r²SCAN run on ferroelectric LiNbO3 finished: unit cell volume (hexagonal axes, 30 atoms) = 317.4 Å³